| Compound | Symmetry | Case | Functional | Remark | Result |
|---|---|---|---|---|---|
| Fr2KYBr6 | Fm-3m | - | HSE06 | - | calculated minimum direct band gap 5.40 eV; calculated band gap with SOC 5.29 eV; calculated E$_g$^dir (with SOC) 5.29 eV |
| cubic hafnium tungstate | - | N$_{O}$, site 12b at 0.04 0.81 0.82, in the growth that favours it most | r2SCAN with HSE06 band edges | - | defect formation energy at mid-gap 3.21 eV |
| a-Zr-Si-O (cation ratio Zr:Si = 74:26) | - | - | r2SCAN+rVV10 | a learned potential made the glass; this method failed its lab check; its conductivities tend to be low | Allen-Feldman thermal conductivity at 300 K 0.888 W m⁻¹ K⁻¹; thermal diffusivity at 300 K 0.386 mm²/s |
| Ba2Ga2TaNbO10 | P-1 | +1.2% biaxial strain in the (001) plane | HSE06 | - | calculated band-gap energy 4.65 eV |